formula  space group  method  vibrational entropy (50 K) [J/(mol K)]  vibrational entropy (100 K) [J/(mol K)]  vibrational entropy (200 K) [J/(mol K)]  vibrational entropy (298 K) [J/(mol K)]  vibrational entropy (600 K) [J/(mol K)]  vibrational entropy (1000 K) [J/(mol K)]
NiSc$_{3}$C$_{4}$  Immm  r2SCAN  2.4  18.4  72.0  124.0  240.0  335.2